ScSCl (space group Pmmn) | r²SCAN+rVV10 | formation energy -2.3 eV/atom
CuScF4 (space group P-43m), at 4 GPa | r2SCAN meta-GGA | lattice constant a 4.471 Å | density 3.428 g/cm³ | mean distance to the nearest neighbour 1.912 Å